Computed values

Crystal; Symmetry; System; Functional; Remark; Result
Na₂CrU₂Se₆; C2/m; -; r2SCAN+rVV10; -; "sizes of spin moments (with spin-orbit coupling, Cr) 3.36 μB; sizes of spin moments (with spin-orbit coupling, U) 2.02 μB; net spin moment (with spin-orbit coupling) 7.77 μB per formula unit"
SrMnAgP; P4/nmm; -; DFT (r2SCAN); -; "log moment slope with log volume 0.47; hydrostatic bulk modulus 49.0 GPa"
LaLuNb₂O₈; Cm; -; DFT (PBEsol); without LO-TO splitting; top optical phonon 849 cm⁻¹
TcH₃C₂O₂Cl₂; P1̄; -; r2SCAN+rVV10; -; "highest mode slope 7.3 cm-1/GPa; highest mode Gruneisen parameter 0.03; least Gruneisen parameter of modes from 50 cm-1 -0.01; bulk modulus 13 GPa"
SrAg₅; P6/mmm; -; DFT (r2SCAN); -; "highest mode slope 7.3 cm-1/GPa; highest mode Gruneisen parameter 2.76; least Gruneisen parameter of modes from 50 cm-1 -1.1; bulk modulus 70 GPa"
In6Ga2As7Sb; Cm; neutral Sb-on-In antisite (site 3 of 6), 48-atom cell, from the pure elements; r2SCAN+D3(BJ); doubtful: it includes the strain energy of another functional's geometry; defect formation energy 2.2 eV
NiTi₁₁O₂₄; Cmmm; -; r2SCAN+U; -; volume 10 Å³ per atom
Al₂CS; R3̄m; -; derived from r2SCAN and from diffusion Monte Carlo on cohesion (with LDA's fixed nodes); -; cohesive energy per volume by diffusion Monte Carlo 0.324 eV/Å³
Fe₃Ir; R3̄m; (0001) face, 3.4-Å-thick slab; DFT (LDA); -; net moment 2.1 μB per atom
Ti₆GaSn₂; P6̄2m; -; DFT (r2SCAN); -; "log moment slope with log volume 7.12; hydrostatic bulk modulus 112 GPa"
Gd₃AuO₆; P1̄; -; hybrid DFT (HSE06); -; "calculated least direct gap 3.52 eV; calculated band gap with spin-orbit coupling 3.49 eV"
LiLa3HfTiO9; P21/c; -; hybrid DFT (HSE06); -; calculated band gap 5.2 eV
IrSbS₄; C2/m; -; r2SCAN+rVV10 and r2SCAN; -; "electron Frohlich coupling 0.371; electron polaron binding 9.0 meV; electron polaron mass 0.41 m_e; mean longitudinal polar phonon 24 meV"
BaPt₂Zn₂; I4/mmm; -; DFT (r2SCAN); -; "lattice constant a 4.365 Å; lattice constant c 10.97 Å; density 10.46 g/cm³; mean distance to the nearest neighbour 2.741 Å; shortest distance from Pt to its first shell of neighbours 2.583 Å; longest distance from Pt to its first shell of neighbours 2.721 Å"
La₄HfTiNb₂O₆N₆; P1; (110) face; DFT (r2SCAN); perhaps lowered by a distortion; surface energy 1.4 J/m²
In₃AlP₃Sb; Cm; -; PET-OMat-S+D3(BJ) (machine-learned potential); without LO-TO splitting; top optical phonon 405 cm⁻¹
Gd₃O₄Cl; Cmcm; -; DFT (r2SCAN); -; "mean Bader charge (Gd) 2.12 e; mean Bader charge (O) -1.38 e; mean Bader charge (Cl) -0.84 e"
Ba2CePtO6; Fm-3m; (111) surface, ending in half a plane of Pt over BaO3, from the bulk band edges; hybrid DFT (HSE06); -; surface ionization energy 5.3 eV
LaCoPdAs₂; P4/nmm; -; DFT (r2SCAN); -; "colour CIELAB (L*) 69; colour CIELAB (a*) 2; colour CIELAB (b*) -1; colour CIELAB (C*) 2"
Bi₂SeS₂; Immm; -; r2SCAN with spin–orbit coupling; The undoped crystal's own electrons and holes change the coefficient by 10 μV/K or more up to 10¹⁹ per cm³ at 600 K and up to 10²⁰ at 900 K, and the second set's often at heavier doping and lower temperature too. Those values, of which some even have their sign reversed, hang on the gap, and on giving electrons and holes the same relaxation time. r2SCAN usually makes a gap too narrow. HSE06 gives these bands a gap of 0.41 eV; "undoped carriers of each sign (300 K) 1.8e+16 per cm³; undoped carriers of each sign (600 K) 1.8e+18 per cm³; undoped carriers of each sign (900 K) 1.3e+19 per cm³"
DyBi₂O₄Br; P4/mmm; temperature: 300 K; DFT (r2SCAN); -; "frequency below which heat is carried (50%) 57 cm-1; frequency below which heat is carried (90%) 283 cm-1"
BiSbCl₆; Pmn2₁; -; DFT (r2SCAN); -; energy of formation -1.1 eV per atom
Ca₂Ga₂Ge; C2/m; -; DFT (r2SCAN); -; "reflectance (450 nm) 55 %; reflectance (550 nm) 56 %; reflectance (633 nm) 52 %; reflectance (650 nm) 52 %"
Mo4Co3Ir; Pmm2; at 2 GPa; DFT (PBEsol); -; volume 13 Å³ per atom